DFT (r2SCAN) predicts that Sr₂Ag₃In₄Sn [P4̄m2, no. 115] has a Poisson ratio of 0.36, a density of 6.87 g/cm³ and a hydrostatic bulk modulus of 50.6 GPa.
DFT (r2SCAN) predicts that SrRhPdSb₂ [P4/nmm, no. 129] has a Poisson ratio of 0.39, a density of 7.86 g/cm³ and a hydrostatic bulk modulus of 90.5 GPa.